DFT results

formula, space group, theory, onset of opposite-spin states below the top of the valence band [eV], opposite-spin conduction band edge above the CBM [eV]
BaCrSe2F, #11, DFT (r2SCAN), 0.20, 0.58
Dy2Mo2O7, #88, r²SCAN+U, 1.97, 1.26
KNa2Ni2O4, #14, r²SCAN+U, 0.07, 0.34
Na2GaCrF8, #65, r²SCAN+U, 1.96, 0.88
FrNp2O6, #2, r²SCAN+U, 0.90, 0.11
CeMo2SbO9, #15, r²SCAN+U, 2.29, 0.05
C12H10Br6CuN2O2, #14, r²SCAN+rVV10, 0.31, 1.43
Li4Cr3V3W2O16, P1, r²SCAN+U, 0.42, 0.25
CdPuF5, #15, r²SCAN+U, 3.29, 0.16
Ba4ScU3O12, #12, r²SCAN+U, 2.78, 0.20
K6EuI8, Fm-3m, r²SCAN+rVV10, 2.98, 0.05
HfV3O9, #9, r²SCAN+U, 2.40, 0.29
ZnCrO(AsO4), #62, r²SCAN+U, 1.13, 0.30